Simulation summary

With r2SCAN+U, we obtain for Al7Cu4O16Tm in #10 a unit cell volume (Z = 1) of 275.8 Å³.